beta-lithium aluminide [No. 227], ε_[111] = +3%, uniaxial; PW91; ρ_0 × λ (∥ c) 25.18 10⁻¹⁶ Ω m²; strain energy 4.390 meV/atom; σ (uniaxial, tension positive) 3.007 GPa
CaZn5 [P6/mmm]; DFT (PBEsol); ρ_0 × λ (∥ c) 11.17 10⁻¹⁶ Ω m²
TaMo [P4/nmm], 2 + 2 superlattice; DFT (r2SCAN); ρ_0 × λ (∥ c) 8.119 10⁻¹⁶ Ω m²
alpha-Ta2C [P-3m1]; DFT (r2SCAN); ρ_0 × λ (∥ c) 19.72 10⁻¹⁶ Ω m²